Calculated properties

When MoNiPd [Imm2] is calculated with r2SCAN, the mean Bader basin volume (Mo) is 13.5 Å³, the mean Bader basin volume (Ni) is 11.7 Å³ and the mean Bader basin volume (Pd) is 15.2 Å³.
When YAgGe [P-62m] is calculated with r2SCAN, the states at the Fermi level per eV per atom of its element (Y 4d) is 0.21, the states at the Fermi level per eV per atom of its element (Ag 4d) is 0.014, the states at the Fermi level per eV per atom of its element (Ge 4s) is 0.002 and the states at the Fermi level per eV per atom of its element (Ge 4p) is 0.062.
When Na2RuTeO6 [R3] is calculated with r2SCAN, the nearest neighbours (Te–O) is 1.94 Å, the nearest neighbours (Ru–O) is 2.00 Å and the nearest neighbours (Na–O) is 2.29 Å.
When CrGe2 [Pnma] is calculated with r2SCAN, the elastic constant (C11) is 154 GPa, the elastic constant (C12) is 36.4 GPa, the elastic constant (C13) is 38.2 GPa, the elastic constant (C22) is 169 GPa, the elastic constant (C23) is 22.7 GPa and the elastic constant (C33) is 187 GPa.
When BaSrO2 [R-3m] is calculated with r2SCAN, the specific heat at 300 K is 0.366 J/(g K).
We ran r2SCAN on Mg2Ge3O8 [C2/m, No. 12] and found that its bulk modulus is 162 GPa.
We ran r2SCAN on In2ZnAu9 [P-1, No. 2] and found that its states at the Fermi level per eV per atom of its element (Au 5d) is 0.071, its states at the Fermi level per eV per atom of its element (Zn 3d) is 0.004, its states at the Fermi level per eV per atom of its element (In 5s) is 0.10 and its states at the Fermi level per eV per atom of its element (In 5p) is 0.39.
When Sb substituting for Ge or Si at the NiSi0.5Ge0.5(010)/Si0.5Ge0.5(001) interface (0.81×10¹⁴ cm⁻²) is calculated with r2SCAN (remark: an idealized interface; this method failed its lab check), the shift of the electron barrier (doped less clean) is -0.09 eV.
We ran r2SCAN on KCN [C2/m, No. 12] and found that its shear modulus is 10 GPa and its Young's modulus is 26 GPa.
We ran HSE06 on ordered Cs0.4K0.6H [C2/m, No. 12] and found that its computed least direct gap is 3.90 eV and its computed band gap with spin-orbit coupling is 3.90 eV.
We ran r²SCAN+rVV10 on ErMg(100) (Pm-3m) on an InGaAs2(001) (P-4m2) [zincblende (100)] substrate (remark: this method failed a lab check: work of separation) and found that its work of separation is 3.18 J/m².
When Ga2Cu4MnTi [P4/mmm, No. 123] is calculated with PBEsol, the net magnetic moment is 0.5 μB per atom.
When Au5Ni [P4/mmm] is calculated with HISS, the lowest optical phonon at the zone centre (negative if imaginary) is 49.19 cm⁻¹.
When electrons in Sr3Ge2N2 [P21/m] is calculated with r²SCAN + SOC (remark: The undoped crystal's own electrons and holes change the coefficient by 10 μV/K or more up to 10²¹ per cm³ at 300 K, up to 10²¹ at 600 K and up to 10²¹ at 900 K, and the second set's often at heavier doping and lower temperature too. Those values hang on the overlap, and on giving electrons and holes the same relaxation time. r2SCAN can close a real gap. HSE06 gives these bands no gap), the highest power factor over relaxation time (300 K) is 0.12 ×10¹⁰ W/(m K² s), the highest power factor over relaxation time (600 K) is 0.51 ×10¹⁰ W/(m K² s) and the highest power factor over relaxation time (900 K) is 1.3 ×10¹⁰ W/(m K² s).
We ran r²SCAN with HSE06 band edges on an oxygen interstitial in VTaO5 [P21/c, No. 14] and found that its zero phonon line (electron capture at charge +1) is 2.04 eV, its relaxation energy (electron capture at charge +1) is 1.36 eV, its mean phonon energy (electron capture at charge +1) is 64 meV and its classical barrier to nonradiative capture (electron capture at charge +1) is 0.08 eV.
When ordered GaTe0.75Se0.25 [Pm, No. 6] (+3% shear deformation between [100] and [010]) is calculated with r²SCAN+D3(BJ), the energy relative to the unstrained cell is 2.597 meV/atom and the shear stress is 0.955 GPa.